First-principles data

Crystal & Symmetry & Method & Remark & Volume of the unit cell [Å³] & Number of atoms in the cell \\
\hline
HfMn2P2 & I4/mmm & SevenNet-l3i5 (machine-learned potential) & doubtful: it relaxed to a cell whose proportions differ from the given one's by over 8% & 135.2 & 10 \\